DFT results

GaNi2Cr (P4/mmm) | HISS (remark: another spin order may be lower) | net magnetic moment 4.83 μB/formula unit
Co2Fr5O7 (Cmm2) | r²SCAN+U (remark: the magnetic order is undecided) | net magnetic moment 0.00 μB/formula unit
NaCu3Sb2 (C2/m) | r2SCAN | net magnetic moment 0.00 μB/formula unit
PtU (Cmcm) | PBEsol (remark: doubtful: a label or description may not fit the structure that was computed; other calculations of this phase find no net moment) | net magnetic moment 0.92 μB/formula unit
AlCo3Mn2 (P-3m1) | r2SCAN | net magnetic moment 8.06 μB/formula unit
VMn2Al (P4/mmm) | LDA (remark: doubtful) | net magnetic moment 1.94 μB/formula unit
FeCl2 (C2/m) | PBE+D2 (remark: not the ground state) | net magnetic moment 0.00 μB/formula unit
TiTeSe (P21/m) | r²SCAN+rVV10 | net magnetic moment 0.00 μB/formula unit
ZnBeC2N4 (C222) | r2SCAN | net magnetic moment 0.00 μB/formula unit
Ta2BC (Cmcm) | r2SCAN | net magnetic moment 0.00 μB/formula unit
CoFeCrYC (Pmmm) | HISS (remark: another spin order may be lower) | net magnetic moment 6.17 μB/formula unit
Sr3Cd2As4 (C2/m) | r2SCAN | net magnetic moment 0.00 μB/formula unit
SnPd (P-6m2) | r2SCAN | net magnetic moment 0.00 μB/formula unit
GaVF6 (R-3) | r2SCAN | net magnetic moment 2.0 μB/formula unit
Ir3Co5Ti8 (I4/mmm) | PBEsol (remark: another spin order may be lower) | net magnetic moment 6.49 μB/formula unit
Zr2MoO12P2 (Pbcn) | HSE06 | net magnetic moment 0.00 μB/formula unit
Sc2AlSi2 (P4/mbm) | r2SCAN | net magnetic moment 0.00 μB/formula unit
Mn5Ge3 (Im-3m) | rVV10 (remark: another spin order may be lower) | net magnetic moment 5.05 μB/formula unit
BiGa16As11P4 (I-42m) | r²SCANh | net magnetic moment 0.00 μB/formula unit
OsCrO4 (P2/c) | r2SCAN | net magnetic moment 0.00 μB/formula unit
InTe2 (P63/mmc) | r²SCAN+rVV10 | net magnetic moment 0.00 μB/formula unit
CuTa4C (C2/m) | r2SCAN | net magnetic moment 0.00 μB/formula unit
CdAg2GeSe4 (Pna21) | r2SCAN | net magnetic moment 0.00 μB/formula unit
Fe2SSe (P21/m) | PBE | net magnetic moment 0.02 μB/formula unit
SmNaTe2 (R-3m) | r²SCAN+rVV10 (remark: 4f moments left out) | net magnetic moment 0.00 μB/formula unit
Cu3K2O2Cl (R-3m) | r²SCAN+rVV10 | net magnetic moment 0.00 μB/formula unit
Ru2LaAsN (Cmcm) | r2SCAN | net magnetic moment 0.00 μB/formula unit
PdCoNi2 (P4/mmm) | PBEsol | net magnetic moment 3.33 μB/formula unit
LiHoIn2 (Fm-3m) | r2SCAN (remark: 4f moments left out) | net magnetic moment 0.00 μB/formula unit
YTaO4 (I41/amd) | r2SCAN | net magnetic moment 0.00 μB/formula unit
TaAlMn2O6 (Fm-3m) | PBEsol (remark: not the ground state) | net magnetic moment 10.0 μB/formula unit
VGdO3 (Pnma) | r2SCAN (remark: not the ground state) | net magnetic moment 9.00 μB/formula unit